Compound & Symmetry & Case & Functional & Remark & Result \\
\hline
In$_3$GaO$_6$ & Ia$\bar{3}$, no. 206 & interstitial hydrogen atom & DD-RSH-CAM & - & transition level above valence band (+1/0) 3.80 eV; transition level below conduction band (+1/0) 0.02 eV \\
InPSeS$_3$ & P1, no. 1 & - & r2SCAN & - & powder d 32.3 pm/V; largest d with pump and harmonic polarised alike 54.6 pm/V; Miller ratio 0.326 pm/V \\
Na$_2$PaHfSe$_4$ & P2/m, no. 10 & - & r2SCAN & - & formation energy -1.47 eV/atom \\
BaCu$_2$GeSeS$_3$ & P1, no. 1 & - & r2SCAN & - & powder d 33.0 pm/V; largest d with pump and harmonic polarised alike 60.3 pm/V; Miller ratio 0.239 pm/V \\
V$_2$NiRh$_9$ & P4/mmm, no. 123 & - & r2SCAN + spin-orbit coupling & - & orbital moments (spins along a, Ni) 0.064 μB \\
La2Ir3Ga & R-3m & - & r2SCAN & - & field gradient Vzz (La) 6.86 ×10²¹ V/m²; field gradient's asymmetry (La) 0.00; quadrupole coupling size (La) 34.2 MHz; highest NQR line (La) 7.32 MHz; field gradient Vzz (Ga) -5.85 ×10²¹ V/m²; field gradient's asymmetry (Ga) 0.00 \\
InB7P6As2 & P3m1 & -0.8% biaxial strain in the (0001) plane & HSE06+D3(BJ) & - & density of states within about 0.4 eV of the Fermi level 0.068 states/eV per atom \\
Sc$_2$Cu$_2$Bi & P4/mbm, no. 127 & - & r2SCAN & - & states at the Fermi level per eV per atom of its element (Sc 3d) 0.50; states at the Fermi level per eV per atom of its element (Cu 3d) 0.050; states at the Fermi level per eV per atom of its element (Bi 6s) 0.010; states at the Fermi level per eV per atom of its element (Bi 6p) 0.089 \\
Y$_2$Cu$_2$Si$_3$ & Cmcm, no. 63 & - & r2SCAN & - & elastic constant (C44) 72.0 GPa; elastic constant (C55) 96.0 GPa; elastic constant (C66) 78.9 GPa \\
HZO & Pc, no. 7 & silicon substituting for hafnium adjacent to a hafnium-site vacancy, ordered alloy structure & PBE0 & the host may rearrange around Si_Hf–v_Hf(-1); the host may rearrange around v_Hf(-1); v_Hf can rearrange into a lower defect & binding energy (positive if they attract) (Si_Hf(0) + v_Hf(-1) → Si_Hf–v_Hf(-1)) 1.07 eV \\
ThGe & Fm-3m & - & r2SCAN+rVV10 & - & bulk modulus 93 GPa \\
SrLa5Ni2N6 & P4mm & double counting: fixed, bands: pbesol, kelvin: 600 & PBEsol+DMFT at 600 K with a fixed double counting & - & magnetic ions' share of the states at the poorer edge of the gap by DMFT, taken as 0 if there is no gap or a wide band sets it 0.00 % \\
CsNaPo & P4/nmm & (100) surface, 13.4 Å film & LDA & - & surface ionization energy 3.66 eV \\
CaRh6Zn5 & Immm & - & r2SCAN & - & colour CIELAB (L*) 76; colour CIELAB (a*) 0.00; colour CIELAB (b*) 1; colour CIELAB (C*) 1 \\
TaVPd$_6$ & P4/mmm, no. 123 & molybdenum substituting for vanadium, 1 of 4 replaced & SOGGA & doubtful: the average over energy may be far from the value at the Fermi level itself, and can even change the other way & spin polarisation near the Fermi level 72.37 % \\
Sr$_2$LuBiO$_6$ & C2/m, no. 12 & (010) in-plane biaxial strain of +1.6% & PBEsol & doubtful & hole mass (harmonic mean over directions) 1.295 m_e \\